Simulation summary

| crystal | space group | theory | remark | result |
|---|---|---|---|---|
| W2SeS3 | P-6m2, No. 187 | r2SCAN and r2SCAN+rVV10 | signs depend on the cell's orientation | ionic Pockels coefficient r22 0.01 pm/V |
| HgAsP | R3m, No. 160 | r2SCAN and r2SCAN+rVV10 | signs depend on the cell's orientation | ionic Pockels coefficient r33 0.02 pm/V; ionic Pockels coefficient r51 -0.28 pm/V; ionic Pockels coefficient r22 -0.25 pm/V; ionic Pockels coefficient r13 -0.04 pm/V |
| HgAg2SiSe3S | Cm, No. 8 | r2SCAN and r2SCAN+rVV10 | signs depend on the cell's orientation | ionic Pockels coefficient r11 6.54 pm/V; ionic Pockels coefficient r51 5.50 pm/V; ionic Pockels coefficient r13 4.87 pm/V; ionic Pockels coefficient r31 2.04 pm/V; ionic Pockels coefficient r53 0.93 pm/V; ionic Pockels coefficient r23 -2.05 pm/V |
| HfZrS6 | Pm | r2SCAN and r2SCAN+rVV10 | signs depend on the cell's orientation | ionic Pockels coefficient r33 0.21 pm/V; ionic Pockels coefficient r42 -0.33 pm/V; ionic Pockels coefficient r13 -0.05 pm/V; ionic Pockels coefficient r31 0.00 pm/V; ionic Pockels coefficient r53 -0.01 pm/V; ionic Pockels coefficient r11 0.03 pm/V |
| SnLaSbO6 | P312, No. 149 | r²SCAN | signs depend on the cell's orientation | ionic Pockels coefficient r22 0.42 pm/V; ionic Pockels coefficient r41 -0.20 pm/V |
| Zn5TeSe4 | I-4m2, No. 119 | r²SCAN | signs depend on the cell's orientation | ionic Pockels coefficient r51 0.18 pm/V; ionic Pockels coefficient r13 0.15 pm/V |
| Sr2ScAlS5 | Cmc21 | r²SCAN | signs depend on the cell's orientation | ionic Pockels coefficient r42 -0.51 pm/V; ionic Pockels coefficient r23 -0.50 pm/V; ionic Pockels coefficient r13 0.26 pm/V; ionic Pockels coefficient r51 0.17 pm/V; ionic Pockels coefficient r33 -0.29 pm/V |
| GaAgGeSe4 | I-4, No. 82 | r2SCAN and r2SCAN+rVV10 | signs depend on the cell's orientation | ionic Pockels coefficient r41 -1.49 pm/V; ionic Pockels coefficient r63 -0.43 pm/V; ionic Pockels coefficient r51 0.42 pm/V; ionic Pockels coefficient r13 0.22 pm/V |
| Ca2Nb2O7 | Cmc21 | r²SCAN | signs depend on the cell's orientation | ionic Pockels coefficient r33 -15.1 pm/V; ionic Pockels coefficient r51 -7.39 pm/V; ionic Pockels coefficient r13 -7.03 pm/V; ionic Pockels coefficient r23 -5.10 pm/V; ionic Pockels coefficient r42 -1.54 pm/V |